DFT results

crystal & space group & system & functional & remark & result \\
\hline
Zr3O3N2 & Cmcm & O vacancy, site 8f at 0 0.04 0.12, in the growth that favours it most & r2SCAN with HSE06 band edges & further charges may be stable & defect formation energy at the valence band maximum (q = +2) -2.82 eV; defect formation energy at the valence band maximum (q = 0) 2.34 eV \\
monoclinic LaY$_7$O$_{12}$ & C2/c, No. 15 & Cl substitutional on O, site 8f at 0.13 0.36 0.03, in the growth that favours it most & r2SCAN with HSE06 band edges & - & defect formation energy at the valence band maximum (q = +1) -2.21 eV; defect formation energy at the valence band maximum (q = -1) 7.63 eV \\
tetragonal In$_2$MoO$_6$ & P4$_2$/mnm, No. 136 & missing Mo atom, in the growth that favours it most & r2SCAN with HSE06 band edges & further charges may be stable & defect formation energy at the valence band maximum (q = +4) 4.33 eV; defect formation energy at the valence band maximum (q = +3) 4.91 eV; defect formation energy at the valence band maximum (q = +2) 6.28 eV; defect formation energy at the valence band maximum (q = +1) 7.16 eV; defect formation energy at the valence band maximum (q = 0) 8.49 eV; defect formation energy at the valence band maximum (q = -1) 10.42 eV \\
Cu2GaAlSe2S2 & C2 & Cu vacancy, site 2a at 0 0 0, in the growth that favours it most & r2SCAN with HSE06 band edges & - & defect formation energy at the valence band maximum (q = 0) 0.63 eV; defect formation energy at the valence band maximum (q = -1) 0.73 eV \\
Ca2SiB2O7 & P-421m & F on O's site, site 4e at 0.36 0.86 0.75, in the growth that favours it most & r2SCAN with HSE06 band edges & - & defect formation energy at the valence band maximum (q = +1) -3.16 eV; defect formation energy at the valence band maximum (q = 0) 3.35 eV; defect formation energy at the valence band maximum (q = -1) 8.99 eV \\
Zn3BeO4 & Pmn21 & Be on Zn's site, site 4b at 0.25 0.33 0.5, in the growth that favours it most & r2SCAN with HSE06 band edges & - & defect formation energy at the valence band maximum (q = 0) 0.46 eV \\
monoclinic K$_3$VO$_3$S & P2$_1$/m, No. 11 & F substitutional on S, in the growth that favours it most & r2SCAN with HSE06 band edges & - & defect formation energy at the valence band maximum (q = +1) -1.59 eV; defect formation energy at the valence band maximum (q = 0) 1.52 eV; defect formation energy at the valence band maximum (q = -1) 5.48 eV \\
triclinic Al$_{17}$O$_{21}$N$_3$ & P1, No. 1 & S substitutional on N, site 1a at 0.48 0.24 0.51, in the growth that favours it most & r2SCAN with HSE06 band edges & further charges may be stable & defect formation energy at the valence band maximum (q = -1) 8.71 eV \\
chalcopyrite InAlAs$_2$ & - & missing As atom, in the growth that favours it most & r2SCAN+rVV10 with HSE06 band edges & further charges may be stable & defect formation energy at the valence band maximum (q = +3) 1.81 eV; defect formation energy at the valence band maximum (q = +2) 1.93 eV; defect formation energy at the valence band maximum (q = +1) 1.67 eV; defect formation energy at the valence band maximum (q = 0) 2.83 eV; defect formation energy at the valence band maximum (q = -1) 3.98 eV; defect formation energy at the valence band maximum (q = -2) 5.68 eV \\
Y3CuO6 & P-1 & interstitial O, in equilibrium with the phases into which the crystal would decompose & r2SCAN with HSE06 band edges & further charges may be stable & defect formation energy at the valence band maximum (q = 0) 0.95 eV; defect formation energy at the valence band maximum (q = -1) 2.72 eV; defect formation energy at the valence band maximum (q = -2) 4.72 eV \\
tetragonal Sr$_2$CuGaO$_3$S & P4/nmm, No. 129 & missing Cu atom, in the growth that favours it most & r2SCAN with HSE06 band edges & - & defect formation energy at the valence band maximum (q = 0) 0.86 eV; defect formation energy at the valence band maximum (q = -1) 0.96 eV \\
monoclinic Mg$_2$CdSe$_3$ & Cc, No. 9 & Cd-on-Mg antisite defect, site 4a at 0 0.08 0, in the growth that favours it most & r2SCAN+rVV10 with HSE06 band edges & - & defect formation energy at the valence band maximum (q = +2) 0.37 eV; defect formation energy at the valence band maximum (q = 0) -0.01 eV \\